Task: estimate the r²SCAN result for Au3GaPd4 in I4/mmm, tetragonal.
Answer: states at Fermi level with spin-orbit coupling 0.17 per eV per atom

Task: estimate the r²SCAN result for C2Hf4S in R-3m, rhombohedral.
Answer: states at Fermi level with spin-orbit coupling 0.27 per eV per atom and cohesive energy with spin-orbit coupling 7.18 eV/atom

Q: What does r²SCAN give for Ir6Y5Zr in Immm, orthorhombic?
A: The states at Fermi level with spin-orbit coupling is 0.37 per eV per atom and the cohesive energy with spin-orbit coupling is 6.21 eV/atom.

Q: What does r²SCAN give for SbZnZr4 in P4/mcc, tetragonal?
A: The states at Fermi level with spin-orbit coupling is 0.84 per eV per atom.

Task: estimate the r²SCAN+rVV10 result for IrPtSr6 in Amm2, orthorhombic.
Answer: states at Fermi level with spin-orbit coupling 0.63 per eV per atom

Q: What does r²SCAN give for ordered LaCuSn0.5Ge0.5 in P-6m2, hexagonal?
A: The states at Fermi level with spin-orbit coupling is 0.25 per eV per atom.

Q: What does r²SCAN give for AgHf2Zn6 in P6/mmm, hexagonal?
A: The states at Fermi level with spin-orbit coupling is 0.48 per eV per atom.

Task: estimate the r²SCAN result for Pd2Pt in P-3m1.
Answer: states at Fermi level with spin-orbit coupling 1.62 per eV per atom

Task: estimate the r²SCAN result for Co3La2Sn in R-3m, rhombohedral.
Answer: states at Fermi level with spin-orbit coupling 0.74 per eV per atom

Q: What does r²SCAN give for IrLa3Mg in P-1, triclinic?
A: The states at Fermi level with spin-orbit coupling is 0.86 per eV per atom and the cohesive energy with spin-orbit coupling is 4.35 eV/atom.

Q: What does r²SCAN give for Pd2Au3 in Cmcm?
A: The states at Fermi level with spin-orbit coupling is 0.29 per eV per atom.

Q: What does r²SCAN give for Bi2O8PbRu in P2/m, monoclinic?
A: The states at Fermi level with spin-orbit coupling is 0.10 per eV per atom.

Task: estimate the r²SCAN result for Ir2Pt3V3 in Immm, orthorhombic.
Answer: states at Fermi level with spin-orbit coupling 0.65 per eV per atom and cohesive energy with spin-orbit coupling 5.82 eV/atom